First-principles data

With rev-vdW-DF2, we obtain for TiSe5 (Cmcm) a depth of the highest occupied state below the vacuum level in an isolated layer of 4.92 eV, a vacuum level offset ΔE_vac between the two sides of an isolated layer of 0.00 eV, a calculated Eg(monolayer) − Eg(bulk) of 0.00 eV and a net sheet magnetisation of a free-standing layer of 0 μB per nm².